DFT results

- triclinic AgMg2WO6 (P1), at a temperature of 600 K: r²SCAN lattice thermal conductivity (k_L) 2.0 W m-1 K-1, lattice contribution to thermal conductivity in the isotopically pure limit 2.0 W m-1 K-1, polycrystalline lattice thermal conductivity (100 nm grain size) 1.8 W m-1 K-1, phononic thermal diffusivity 0.60 mm²/s, volumetric specific heat at constant volume 3.38 MJ/(m³ K), heat-capacity-weighted anharmonic linewidth (% of frequency) 7.1
- Ba2TeS (P63/mmc), at 600 K: r2SCAN+rVV10 κ_lat (a axis) 1.3 W m-1 K-1, lattice thermal conductivity κ_l in the b direction 1.3 W m-1 K-1, κ_L,c 1.4 W m-1 K-1
- monoclinic SrNb2O6 (C2/m), at a temperature of 300 K: r²SCAN κ_lat (a axis) 5.0 W m-1 K-1, lattice thermal conductivity κ_l in the b direction 8.8 W m-1 K-1, κ_L,c 3.9 W m-1 K-1
- monoclinic EuAl3(BO3)4 (C2), at a temperature of 600 K: r²SCAN κ_lat (a axis) 3.4 W m-1 K-1, lattice thermal conductivity κ_l in the b direction 3.4 W m-1 K-1, κ_L,c 3.2 W m-1 K-1
- Ca3SiO (Pnma), at 300 K: r²SCAN lattice thermal conductivity (k_L) 3.4 W m-1 K-1, lattice contribution to thermal conductivity in the isotopically pure limit 3.5 W m-1 K-1, polycrystalline lattice thermal conductivity (100 nm grain size) 3.1 W m-1 K-1, phononic thermal diffusivity 1.9 mm²/s, volumetric specific heat at constant volume 1.79 MJ/(m³ K), heat-capacity-weighted anharmonic linewidth (% of frequency) 2.7
- tetragonal SnRuSbO6 (P4_2nm), at a temperature of 600 K: r²SCAN κ_lat (a axis) 13 W m-1 K-1, lattice thermal conductivity κ_l in the b direction 13 W m-1 K-1, κ_L,c 17 W m-1 K-1
- orthorhombic MnSiN2 (Pna2_1), at a temperature of 600 K: r²SCAN lattice thermal conductivity (k_L) 17 W m-1 K-1, lattice contribution to thermal conductivity in the isotopically pure limit 17 W m-1 K-1, polycrystalline lattice thermal conductivity (100 nm grain size) 7.4 W m-1 K-1, phononic thermal diffusivity 5.0 mm²/s, volumetric specific heat at constant volume 3.38 MJ/(m³ K), heat-capacity-weighted anharmonic linewidth (% of frequency) 1.4
- trigonal BaSnTeO6 (P312), at a temperature of 600 K: r²SCAN κ_lat (a axis) 3.9 W m-1 K-1, lattice thermal conductivity κ_l in the b direction 3.9 W m-1 K-1, κ_L,c 2.0 W m-1 K-1
- monoclinic BaTh(PO4)2 (C2/c), at a temperature of 300 K: r²SCAN κ_lat (a axis) 1.1 W m-1 K-1, lattice thermal conductivity κ_l in the b direction 1.7 W m-1 K-1, κ_L,c 1.4 W m-1 K-1
- rhombohedral Mg2ZnRuO6 (R3), at a temperature of 300 K: r²SCAN lattice thermal conductivity (k_L) 2.9 W m-1 K-1, lattice contribution to thermal conductivity in the isotopically pure limit 3.0 W m-1 K-1, polycrystalline lattice thermal conductivity (100 nm grain size) 2.3 W m-1 K-1, phononic thermal diffusivity 0.96 mm²/s, volumetric specific heat at constant volume 3.06 MJ/(m³ K), heat-capacity-weighted anharmonic linewidth (% of frequency) 2.9
- half-Heusler ZrPdPb (F-43m), at a temperature of 600 K: r²SCAN lattice thermal conductivity (k_L) 4.8 W m-1 K-1, lattice contribution to thermal conductivity in the isotopically pure limit 4.8 W m-1 K-1, polycrystalline lattice thermal conductivity (100 nm grain size) 2.9 W m-1 K-1, phononic thermal diffusivity 2.6 mm²/s, volumetric specific heat at constant volume 1.84 MJ/(m³ K), heat-capacity-weighted anharmonic linewidth (% of frequency) 1.3
- monoclinic Ag2TeO5 (Cc), at a temperature of 300 K: r²SCAN κ_lat (a axis) 1.6 W m-1 K-1, lattice thermal conductivity κ_l in the b direction 1.2 W m-1 K-1, κ_L,c 1.6 W m-1 K-1